DFT results

According to DFT-r2SCAN, HgS2O7 (P21/c) has a hole mass (at 2° from the normal to the ab plane) of 2.9 m_e, a hole mass (along b) of 6.7 m_e and a hole mass (at 2° from a) of 6.8 m_e.

At the DFT-r2SCAN level, CuBi2SbO6 (P2_1/c) shows a hole mass (at 19° from the normal to the bc plane) of 6.0 m_e, a hole mass (along b) of 7.9 m_e and a hole mass (at 19° from c) of 7.9 m_e.